Computed values

At the r2SCAN level, K4BaV6O18 [R3c] shows an effective mass of electrons of 18.00 m_0.

According to r2SCAN+rVV10, Au2K2PaTe4 [No. 12] has an effective mass of electrons of 8.40 m_0.

At the TASK level, RbNaGe2H6 [Pm] shows an effective mass of electrons of 0.68 m_0.

At the PBEsol level, Pb4SSe4Sr [No. 71] (remark: doubtful) shows an effective mass of electrons of 0.19 m_0.

According to LDA, Ge3H3O6Sc [No. 160] has an effective mass of electrons of 0.84 m_0.

According to MS-PBEl, SrAs2SeS3 [P1] has an effective mass of electrons of 0.45 m_0.

At the r2SCAN level, CdO3S [No. 148] shows an effective mass of electrons of 0.69 m_0.

According to r2SCAN+rVV10, FH4N [No. 186] has an effective mass of electrons of 0.64 m_0.

At the r2SCAN level, MgSeO4 [Cmcm] shows an effective mass of electrons of 0.53 m_0.

According to r2SCAN, Ag2S2SeTe [No. 9] has an effective mass of electrons of 0.51 m_0.

According to r2SCAN, Ba4In6O13 [No. 45] has an effective mass of electrons of 0.29 m_0.

At the rev-vdW-DF2 level, Xe [No. 225] (at 2 GPa) shows an effective mass of electrons of 0.32 m_0.

According to r2SCAN, RbPbVO5 [C2/c] has an effective mass of electrons of 0.96 m_0.

According to r2SCAN+rVV10, K4Nb2OS10 [No. 29] has an effective mass of electrons of 3.70 m_0.

According to PBEsol, ClI3MgRb2 [No. 71] has an effective mass of electrons of 0.39 m_0.

According to r2SCAN+rVV10, Cs2B12Cl12 [Fm-3] has an effective mass of electrons of 0.81 m_0.

At the HSE06 with spin-orbit coupling where it matters, over all directions level, tolovkite (IrSSb) shows an effective mass of electrons of 1.41 m_0.

According to r2SCAN, Ba3N6P2Sr [No. 164] has an effective mass of electrons of 0.45 m_0.

According to r2SCAN, SrCaAl4O8 [F-43m] has an effective mass of electrons of 0.37 m_0.

According to r2SCAN, GeV4S8 [I-4m2] has an effective mass of electrons of 0.93 m_0.

According to PBEsol, AlLaSe2 [No. 11] has an effective mass of electrons of 0.33 m_0.

At the r2SCAN+rVV10 level, C20H20AgF6N4P [No. 82] shows an effective mass of electrons of 4.10 m_0.

According to MVS, CaI6In2Mg [No. 6] (remark: doubtful) has an effective mass of electrons of 0.56 m_0.

According to mBJ, Al3GaIn3N7 [No. 8] has an effective mass of electrons of 0.23 m_0.

At the r2SCAN level, Cd2K2O7Si2 [No. 162] shows an effective mass of electrons of 0.42 m_0.

At the r2SCAN level, GeAs4S8 [F-43m] shows an effective mass of electrons of 0.31 m_0.

At the r2SCAN level, Ac2AuOP2 [No. 12] shows an effective mass of electrons of 0.28 m_0.

At the r2SCAN+rVV10 level, BrCs2I5Nb [No. 107] shows an effective mass of electrons of 1.30 m_0.

At the r2SCAN+U level, BaF6Mo [No. 2] shows an effective mass of electrons of 12.00 m_0.

At the r2SCAN+rVV10 level, Cd3Se2Te3Zn2 [No. 44] shows an effective mass of electrons of 0.10 m_0.

At the r2SCAN level, Ba4Nd4Zn3PtO15 [P63mc] shows an effective mass of electrons of 5.80 m_0.

According to PBEsol, H4La2S2Sr [No. 139] (remark: doubtful: two programs disagree under PBEsol) has an effective mass of electrons of 0.99 m_0.